Computed values

RuCo₄Al₅ (P4/mmm); HISS; cell volume V 113.8 Å³; number of atoms in the cell 10
Ta₄Mo₃ (P6/mmm); LDA; cell volume V (Z = 1) 117.8 Å³
C₂₀H₁₄Br₂O₂ (P1̄); r²SCAN+rVV10; cell volume V (76 atoms) 805.6 Å³; volume per atom 10.60 Å³
YAsO₂F₂ (P4̄m2); PBEsol; cell volume V (Z = 1) 74.59 Å³
La₃ZrSb₅ (P6₃/mcm); LDA; cell volume V 482.2 Å³; number of atoms in the cell 18; volume per atom 26.79 Å³
HfTa₂N (P4/nmm); r2SCAN; cell volume V (8 atoms) 120.6 Å³
HfSnO₄ (Cmmm); PET-OMat-S (machine-learned potential); cell volume V (12 atoms) 152.2 Å³
Sc₃CoAl₃Sn₂ (P6̄2m); MACE-MPA-0 (machine-learned potential); cell volume V (9 atoms) 172.2 Å³; volume per atom 19.13 Å³
Al2CO (I-42d); HSE06; cell volume V 178.1 Å³; number of atoms in the cell 16
GaAl₄BN₆ (P3m1); AM05; cell volume V 118.6 Å³; number of formula units Z 1; volume per atom 9.882 Å³
Au₄S₄I₃Br (P1); r²SCAN+D3(BJ); cell volume V 330.5 Å³; number of atoms in the cell 12
Al4As3Sb (Pmm2); GFN1-xTB (tight binding); cell volume V 180.0 Å³; number of atoms in the cell 8
MgB₄ (Imma); r2SCAN; cell volume V (Z = 4) 170.2 Å³
TiW₂MoSi₈ (Pmmm); HSE06; cell volume V (12 atoms) 161.3 Å³; volume per atom 13.44 Å³
KRbVF6 (F-43m); PET-OMat-S (machine-learned potential); cell volume V (36 atoms) 775.1 Å³; volume per atom 21.53 Å³
Ba2CaSiO5 (P-42m); rigid-ion Morse (force field); cell volume V (9 atoms) 155.4 Å³
CsAg₅Te₃ (P4₂/mnm); PBE; cell volume V 1030 Å³; number of formula units Z 4
rock-salt AgCl; PET-MAD-S 1.6 (machine-learned potential); cell volume V (8 atoms) 171.6 Å³
NiSnSb2S6 (P21/c); r²SCAN+rVV10; cell volume V (40 atoms) 868.0 Å³; volume per atom 21.70 Å³
ZrNi2P2 (P-3m1); PBEsol; cell volume V (Z = 1) 70.24 Å³; volume per atom 14.05 Å³
triclinic BiNbO₄; r2SCAN; cell volume V 330.0 Å³; number of atoms in the cell 24
Mg₂Ga₂AlVS₆Se₂ (Cm); MACE-MPA-0 (machine-learned potential); cell volume V 658.8 Å³; number of atoms in the cell 28; volume per atom 23.53 Å³
C14H16O4Se (C2/c); r²SCAN+rVV10; cell volume V 1201 Å³; number of atoms in the cell 140
Nb₇Ge (Pm3̄); r2SCAN; cell volume V 141.8 Å³; number of formula units Z 1
ThBeGe (P6₃/mmc); r²SCAN+rVV10; cell volume V 116.5 Å³; number of formula units Z 2; volume per atom 19.41 Å³
TiZn (P4/nmm); HISS; cell volume V (4 atoms) 62.00 Å³
KCu₄S₃ (P4/mmm); r2SCAN; cell volume V (Z = 1) 138.3 Å³
SrLaPt₂P₂ (P3̄m1); vdW-DF-cx; cell volume V 128.1 Å³; number of atoms in the cell 6; volume per atom 21.35 Å³
Zn₅SCl₄ (I4₁/a); r2SCAN; cell volume V 1312 Å³; number of formula units Z 4; volume per atom 32.79 Å³
Mn₄Ta₂O₉ (P3̄c1); PBE+U; cell volume V 364.2 Å³; number of atoms in the cell 30; volume per atom 12.14 Å³
Pd₃In₂Sb (Cmcm); r2SCAN; cell volume V 485.4 Å³; number of formula units Z 4
WSeS (Pnma); r²SCAN+rVV10; cell volume V (12 atoms) 234.5 Å³